Simulation summary

We ran DFT-PBEsol on the (1 0 1) surface plane of Nb<sub>3</sub>Si<sub>2</sub> (P4/mbm, No. 127) (7.7 Å thin film) and found that its work function is 3.92 eV.
We ran r2SCAN+rVV10 on the (1 1 1) surface plane of ordered InSb<sub>0.75</sub>As<sub>0.25</sub> (P-43m, No. 215) (outermost layer 3 In, subsurface Sb<sub>3</sub>As) and found that its work function is 4.44 eV.
We ran r2SCAN+rVV10 on the (1 0 1) surface plane of PbHg<sub>5</sub> (Pmmn, No. 59) and found that its work function is 4.19 eV.
When the (1 1 2) surface plane of AlGa<sub>2</sub>PtLa (Imm2, No. 44) (outermost layer Ga, subsurface LaGaAl) is calculated with DFT-r2SCAN, the work function is 3.96 eV.
When the (001) surface of La4Pt2Bi (Cmcm) (ending in LaBi over La) is calculated with DFT-r2SCAN, the work function is 2.86 eV.
We ran DFT-r2SCAN on the (1 0 0) surface plane of HgPtMg<sub>2</sub> (Fm-3m, No. 225) and found that its work function is 3.58 eV.
We ran DFT-PBEsol on the (0001) surface of Hg3Ti6N4 (P63/mmc) and found that its work function is 4.61 eV.
When the (1 1 0) surface plane of Mo<sub>9</sub>VAs<sub>8</sub> (P4/m, No. 83) is calculated with DFT-PBEsol, the work function is 4.26 eV.
When the (1 0 1) surface plane of RhCo<sub>2</sub> (I4/mmm, No. 139) is calculated with DFT-r2SCAN, the work function is 4.41 eV.
We ran DFT-r2SCAN on the (1 0 5) surface plane of IrZr<sub>2</sub>Th<sub>2</sub> (I4/mmm, No. 139) and found that its work function is 3.24 eV.
When the (10-1) surface of Mn2Fe5 (P-1) is calculated with DFT-r2SCAN, the work function is 3.80 eV.
We ran DFT-HSE06 on the (11-20) surface plane of CrTiC (R3m, No. 160) (7.4 Å thin film) and found that its work function is 3.32 eV.